DFT results

With revTPSS, we obtain for AuIn2 (Fm-3m) (+1.5% uniaxial strain along [110]) a DOS near EF (about ±0.2 eV) of 0.339 states/eV per atom, a Fermi-surface average of vF of 11.89 10⁵ m/s, a strain-induced change in total energy of 0.261 meV per atom and a uniaxial stress (tension positive) of 0.528 GPa.
With LDA, we obtain for fluorite-type PtSn2 (Fm-3m) a DOS near EF (about ±0.2 eV) of 0.355 states/eV per atom and a Fermi-surface average of vF of 8.810 10⁵ m/s.
Calculations on Cu2GaAl2 (P-3m1) with r2SCAN yield a DOS near EF (about ±0.2 eV) of 0.264 states/eV per atom, a direction-averaged ωp of 6.720 eV, a Drude plasma frequency for light polarized in the basal plane of 7.219 eV, a c-axis Drude plasma frequency of 5.591 eV, a direction-averaged resistivity scaling figure of merit (ρ0λ) of 11.64 10⁻¹⁶ Ω m² and a basal-plane ρλ of 10.29 10⁻¹⁶ Ω m².
Calculations on Ga4N3As (P3m1) (+3% biaxial (10-10) strain at constant perpendicular cell length) with r2SCAN yield a DOS near EF (about ±0.2 eV) of 0.094 states/eV per atom and an avg. in-plane stress (+ = tension) of 8.448 GPa.
Calculations on TiTaAl2 (Cmmm) with HSE06 yield a DOS near EF (about ±0.2 eV) of 0.459 states/eV per atom and a Fermi-surface average of vF of 5.394 10⁵ m/s.
With vdW-DF2, we obtain for CoPd4Zn (P4/mmm) a DOS near EF (about ±0.2 eV) of 0.743 states/eV per atom, an electron spin polarization in an energy window around EF of -56.61 % and a maximum site-projected spin moment of 1.971 μ_B.
Calculations on Pt2Si (P-62m) (+2.25% shear strain between [1-100] and [0001]) with r2SCAN yield a DOS near EF (about ±0.2 eV) of 0.199 states/eV per atom, a strain-induced change in total energy of 2.197 meV per atom and a shear stress τ of 2.136 GPa.
Calculations on LaPtInO6 (P312) with PBEsol yield a DOS near EF (about ±0.2 eV) of 0.797 states/eV per atom.
Calculations on the (100) surface of HfSbTe (Immm) (9.6 Å film) with AM05 yield a DOS near EF (about ±0.2 eV) of 0.281 states/eV per atom.
With r2SCAN, we obtain for V2Ru3 (I4/mmm) a DOS near EF (about ±0.2 eV) of 0.776 states/eV per atom.
With LDA, we obtain for IrO2 (P42/mnm) (-1% uniaxial strain along [110]) a DOS near EF (about ±0.2 eV) of 0.463 states/eV per atom, a strain-induced change in total energy of 1.755 meV per atom and a uniaxial stress (tension positive) of -5.128 GPa.
Calculations on Zr4PbCdC2 (P-6m2) with LDA (VWN) yield a DOS near EF (about ±0.2 eV) of 0.520 states/eV per atom.
With LDA, we obtain for Pb2CdSeTe2 (Imm2) a DOS near EF (about ±0.2 eV) of 0.146 states/eV per atom.
With rVV10, we obtain for BiAsSeTe2 (R-3m) (at the lattice parameters of BiSbSeTe2) a DOS near EF (about ±0.2 eV) of 0.052 states/eV per atom.
Calculations on CrCd3 (Pm-3m) with WC (remark: not the ground state) yield a DOS near EF (about ±0.2 eV) of 0.510 states/eV per atom, a Fermi-surface average of vF of 7.651 10⁵ m/s, an electron spin polarization in an energy window around EF of -9.11 %, a shear modulus (VRH average) of 25.76 GPa, a Hill-averaged Young's modulus of 69.35 GPa and a second-order elastic constant C11 of 90.20 GPa.
With PBEsol, we obtain for Ti2CSi (Pmn21) (on the lattice of Zr2CSi) a DOS near EF (about ±0.2 eV) of 0.624 states/eV per atom.
Calculations on LaAgIn3 (I4mm) with r2SCAN yield a DOS near EF (about ±0.2 eV) of 0.263 states/eV per atom, a direction-averaged ωp of 3.597 eV, a Drude plasma frequency for light polarized in the basal plane of 4.169 eV, a c-axis Drude plasma frequency of 2.013 eV, a direction-averaged resistivity scaling figure of merit (ρ0λ) of 31.11 10⁻¹⁶ Ω m² and a basal-plane ρλ of 24.30 10⁻¹⁶ Ω m².
Calculations on IrSn (R-3m) with HSEsol yield a DOS near EF (about ±0.2 eV) of 0.364 states/eV per atom and a Fermi-surface average of vF of 7.857 10⁵ m/s.
Calculations on RuCuAl (Imma) (ε_[001] = +0.5%, uniaxial) with r2SCAN yield a DOS near EF (about ±0.2 eV) of 0.532 states/eV per atom, an electron spin polarization in an energy window around EF of -27.91 %, a maximum site-projected spin moment of 0.997 μ_B, a strain-induced change in total energy of 0.260 meV per atom and a uniaxial stress (tension positive) of 1.320 GPa.
Calculations on LaPd (Cmcm) with r2SCAN yield a DOS near EF (about ±0.2 eV) of 0.751 states/eV per atom and a Fermi-surface average of vF of 5.096 10⁵ m/s.
Calculations on the (100) surface of Sc5Co2In4 (Pbam) (3.7 Å film) with PBEsol yield a DOS near EF (about ±0.2 eV) of 1.082 states/eV per atom, an electron spin polarization in an energy window around EF of 9.32 % and a maximum site-projected spin moment of 0.660 μ_B.
Calculations on HgP2 (P63/mmc) (under 8 GPa pressure) with LDA (remark: doubtful: it relaxed to a cell whose proportions differ from the given one's by over 8%) yield a DOS near EF (about ±0.2 eV) of 0.232 states/eV per atom.
With TM, we obtain for Cu2ZnGaTe4 (I-4) a DOS near EF (about ±0.2 eV) of 0.451 states/eV per atom.
Calculations on NiCo2Ge2 (P4/mbm) with PBEsol yield a DOS near EF (about ±0.2 eV) of 0.692 states/eV per atom.